r²SCAN+U run on orthorhombic GdVO3 finished: elastic shear modulus = 90 GPa, elastic modulus = 234 GPa
r²SCAN with HSE06 band edges run on crystalline MoTi deposited on a-HfO2, interfacial oxygen 7 nm⁻² (remark: a learned potential made the glass; doubtful) finished: hole injection barrier = 3.994 eV
r²SCAN with HSE06 band edges run on zircon-type YAsO4 (I41/amd), Cl on O's site (remark: further charges may be stable) finished: 300 K emission peak width (FWHM) for capture of a VBM hole by the -1 charge state = 0.72 eV
HSE06+D3 run on C2H6Zn (P2_1/c), pressurized to 2 GPa finished: largest Zn–ligand distance in the first coordination shell = 1.932 angstrom, ΔV/V = -15.12 %
r²SCAN+rVV10 run on C4H10N4O6 (P21/c) finished: stiffness coefficient c46 = 2.6 GPa
r²SCAN shifted to the HSE06 gap run on NaFeAlH6 (P312) finished: threshold energy for direct absorption of 1 per micrometer = 3.72 eV, calculated energy difference ΔE (absorption onset minus band gap) = 0.21 eV, threshold energy for direct absorption of 10 per micrometer = 4.33 eV, direct contribution to the absorption coefficient at 589 nm = 0.00 per μm, η_max of an ideal 0.5 μm thick solar cell (direct transitions only) = 0.7 %
WC run on TiCr3Al2 (P4/mmm) finished: magnetic moment per atom = 1.10 μB/atom
r²SCAN run on Sc3ZrSn (P2_1/m) finished: incompressibility = 76 GPa
r²SCAN+rVV10 run on Sr2Sn2N (P21/m) finished: Fermi-level DOS projected onto Sr 4d orbitals (per eV per Sr atom) = 0.25, Fermi-level DOS projected onto Sn 5s orbitals (per eV per Sn atom) = 0.026, Fermi-level DOS projected onto Sn 5p orbitals (per eV per Sn atom) = 0.39, Fermi-level DOS projected onto N 2p orbitals (per eV per N atom) = 0.12
HSE run on Cs2CdHfS4 (Fddd) finished: calculated direct band gap = 4.01 eV, calculated band gap including spin-orbit coupling = 3.99 eV, calculated spin-orbit-corrected direct band-gap energy = 4.01 eV
r²SCAN run on La2Pd5Ga4 (Fmmm) finished: EFG tensor eigenvalue V_zz for La = -6.12 ×10²¹ V/m², EFG asymmetry parameter η at the La site = 0.75, size of the La NMR quadrupolar coupling C_Q = 30.5 MHz, maximum lanthanum nuclear quadrupole resonance (NQR) frequency = 6.13 MHz, EFG tensor eigenvalue V_zz for Ga = -8.58 ×10²¹ V/m², EFG asymmetry parameter η at the Ga site = 0.30
MACE-MPA-0 (machine-learned potential) run on MnPtNiSn (F-43m), pressurized to 4 GPa finished: average volume per atom = 15.2 Å³ per atom
r²SCAN run on Zr4Co3Si (Pm) finished: average Bader volume of Zr = 14.8 Å³, average Bader volume of Co = 18.3 Å³, average Bader volume of Si = 20.9 Å³
HSE run on La2AgTiO6 (P2_1/c) finished: calculated direct band gap = 1.80 eV, density = 6.44 g/cc, energy relative to the most stable decomposition products = 120 meV per atom
r²SCAN run on La4YMg5 (P4/mmm) finished: ω_p = 2.74 eV, rms Fermi velocity ⟨v_F²⟩^(1/2) = 2.92 ×10⁵ m/s, product of resistivity and mean free path = 22.3 ×10⁻¹⁶ Ω m², minimum plasma frequency = 2.22 eV, largest principal value of ω_p = 2.96 eV, ρλ product along the best axis = 18.8 ×10⁻¹⁶ Ω m²
r²SCAN with HSE06 band edges run on ZrO2 (Pca21), Ni on Zr's site (remark: further charges may be stable) finished: zero-phonon line energy E_ZPL for capture of an electron by the defect with charge -1 = 3.64 eV, relaxation energy for electron capture in charge state -1 = 1.04 eV, mean phonon energy ħω for electron capture at q = -1 = 66 meV, lower limit of the Huang-Rhys parameter for electron capture at q = -1 = 15.8, classical barrier for electron capture by multiphonon emission at a center of charge -1 = 1.63 eV, peak photon energy emitted if electron capture by the -1 charge state is radiative = 2.60 eV
r²SCAN+rVV10 run on In6IrCl10 (P-1) finished: E_form = -1.16 eV per atom
r²SCAN run on KLi2As (Pmmn) finished: density = 2.28 g/cc, energy relative to the most stable decomposition products = -11 meV per atom, E_coh = 2.44 eV per atom
r²SCAN+D3(BJ)-ATM run on BaBi2F12 (P-1), Cl substituting for F (site 4 of 6), 1 in 24 finished: calculated widest gap in the density of states around E_F = 5.285 eV, calculated E_gap (HOMO-LUMO) = 2.227 eV
r²SCAN+rVV10 run on C4H7Al3FN2O12P3 (P-1) finished: stiffness coefficient c24 = -0.1 GPa, stiffness coefficient c25 = 10.6 GPa, stiffness coefficient c26 = -9.7 GPa, stiffness coefficient c34 = 5.7 GPa, stiffness coefficient c35 = 9.1 GPa, stiffness coefficient c36 = -6.0 GPa
r²SCAN+rVV10 run on Cmcm YSi(010) on Fm-3m Ir(110) finished: interfacial work of separation = 4.97 J m⁻², minimum interfacial distance = 2.45 angstrom, work function difference (YSi minus Ir) = -2.53 eV
PET-OMat-S (machine-learned potential) run on In4NAsP2 (P3m1) (remark: without LO-TO splitting) finished: top zone-centre optical mode = 480 cm^-1
HSE run on LiBr7 (P-1) finished: calculated direct band gap = 2.37 eV, calculated band gap including spin-orbit coupling = 2.34 eV
r²SCAN run on α-sodium disilicate finished: vibrational Helmholtz free energy at 50 K = 85 meV per atom, vibrational Helmholtz free energy at 100 K = 84 meV per atom, vibrational Helmholtz free energy at 200 K = 75 meV per atom, vibrational Helmholtz free energy at 298 K = 60 meV per atom, vibrational Helmholtz free energy at 600 K = -18 meV per atom, vibrational Helmholtz free energy at 1000 K = -174 meV per atom